DFT results

Calculations on tetragonal IrRhLa2B2N2 in P-4m2 with PBEsol with spin–orbit coupling yield a plasma energy of 3.4 eV, a root mean square Fermi speed of 0.51 ×10⁶ m/s, a states of both spins at Fermi level of 0.24 per eV per atom, an electron phonon coupling lambda of 0.32, a transport electron phonon coupling of 0.30 and a phonon energy below which half of the transport coupling lies of 25 meV.